compound  symmetry  system  method  result
Co3Ga2Ge  Cmmm  -  r2SCAN+DMFT at 600 K with a fixed double counting  magnetic-ion contribution to the states at the poorer edge of the DMFT gap (0 if there is no gap or a wide band sets it) 0.00 %
Co15Ni2Pd  P-31m  -  r2SCAN+DMFT at 600 K with a fixed double counting  magnetic-ion contribution to the states at the poorer edge of the DMFT gap (0 if there is no gap or a wide band sets it) 0.00 %
Ca2CoRu3Ge4  P-4m2  -  r2SCAN+DMFT at 600 K with a fixed double counting  magnetic-ion contribution to the states at the poorer edge of the DMFT gap (0 if there is no gap or a wide band sets it) 0.00 %
Fe3Ga3Ge2  P-1  -  PBEsol+DMFT at 600 K with a fixed double counting  magnetic-ion contribution to the states at the poorer edge of the DMFT gap (0 if there is no gap or a wide band sets it) 0.00 %; average long-lived magnetic moment of the Fe atoms from DMFT 0.88 Bohr magnetons
MnSi2B2O8  P-3  double counting: following, bands: pbesol, kelvin: 600  PBEsol+DMFT at 600 K  magnetic-ion contribution to the states at the poorer edge of the DMFT gap (0 if there is no gap or a wide band sets it) 71 %
TiCo5  Cmmm  -  PBEsol+DMFT at 600 K with a fixed double counting  magnetic-ion contribution to the states at the poorer edge of the DMFT gap (0 if there is no gap or a wide band sets it) 0.00 %
Cu6SnO8  Fm-3m  -  r2SCAN+DMFT at 600 K  magnetic-ion contribution to the states at the poorer edge of the DMFT gap (0 if there is no gap or a wide band sets it) 53 %
FePd6Ag  Fm-3m  double counting: fixed, bands: r2scan, kelvin: 600  r2SCAN+DMFT at 600 K with a fixed double counting  magnetic-ion contribution to the states at the poorer edge of the DMFT gap (0 if there is no gap or a wide band sets it) 0.00 %; average long-lived magnetic moment of the Fe atoms from DMFT 3.13 Bohr magnetons